Computed values

Calculations on InAsTe3 [P21/m, no. 11] with the RPA on the volume (on r²SCAN's orbitals) yield a RPA equilibrium volume of 30.13 Å³/atom. Calculations on Li4SrP2 [R-3m] with the RPA on the volume (on r²SCAN's orbitals) yield a RPA equilibrium volume of 17.49 Å³/atom.